{"compound": "triclinic BaP8", "space_group": "P-1", "method": "r2SCAN", "mean longitudinal optical phonon energy [meV]": 16}
{"compound": "trigonal terbium oxysulfide (Tb2O2S)", "space_group": "P-3m1", "method": "r2SCAN", "mean longitudinal optical phonon energy [meV]": 57}
{"compound": "monoclinic W2NaK3O8", "space_group": "C2/c", "method": "r2SCAN", "mean longitudinal optical phonon energy [meV]": 31}
{"compound": "tetragonal barium indate (Ba2In2O5)", "space_group": "I-42m", "method": "r2SCAN", "mean longitudinal optical phonon energy [meV]": 49}
{"compound": "rhombohedral Ca2PI", "space_group": "R-3m", "method": "r2SCAN+rVV10 and r2SCAN", "mean longitudinal optical phonon energy [meV]": 31}
{"compound": "AgInSiSe4", "space_group": "I-4", "method": "r2SCAN+rVV10 and r2SCAN", "mean longitudinal optical phonon energy [meV]": 25}
{"compound": "tetragonal Ti4CaO9", "space_group": "P4/n", "method": "r2SCAN", "mean longitudinal optical phonon energy [meV]": 81}
{"compound": "monoclinic AsOF", "space_group": "P21", "method": "r2SCAN+rVV10 and r2SCAN", "mean longitudinal optical phonon energy [meV]": 61}
{"compound": "Lu2TiO5", "space_group": "Pnma", "method": "r2SCAN", "mean longitudinal optical phonon energy [meV]": 72}
{"compound": "monoclinic lanthanum tantalate (LaTaO4)", "space_group": "C2/c", "method": "r2SCAN", "mean longitudinal optical phonon energy [meV]": 62}
{"compound": "wurtzite magnesium telluride", "space_group": "P63mc", "method": "r2SCAN+rVV10 and r2SCAN", "mean longitudinal optical phonon energy [meV]": 36}
{"compound": "hexagonal Re3Ba5O15Br", "space_group": "P63cm", "method": "r2SCAN", "mean longitudinal optical phonon energy [meV]": 38}
{"compound": "trigonal Sr3TeS2", "space_group": "P-3m1", "method": "r2SCAN+rVV10 and r2SCAN", "mean longitudinal optical phonon energy [meV]": 30}
{"compound": "monoclinic BaAsSe3", "space_group": "P21/c", "method": "r2SCAN+rVV10 and r2SCAN", "mean longitudinal optical phonon energy [meV]": 16}
{"compound": "Lu3TaO7", "space_group": "C2221", "method": "r2SCAN", "mean longitudinal optical phonon energy [meV]": 70}
{"compound": "cubic BiIrZr", "space_group": "F-43m", "method": "r2SCAN", "mean longitudinal optical phonon energy [meV]": 24}
{"compound": "triclinic MgBi4O8", "space_group": "P-1", "method": "r2SCAN", "mean longitudinal optical phonon energy [meV]": 47}
{"compound": "antifluorite magnesium germanide", "space_group": "Fm-3m", "method": "r2SCAN", "mean longitudinal optical phonon energy [meV]": 33}
{"compound": "rhombohedral BiBa3NaO6", "space_group": "R-3c", "method": "r2SCAN", "mean longitudinal optical phonon energy [meV]": 49}
{"compound": "hexagonal Ba3Sb2P", "space_group": "P-62m", "method": "r2SCAN+rVV10 and r2SCAN", "mean longitudinal optical phonon energy [meV]": 19}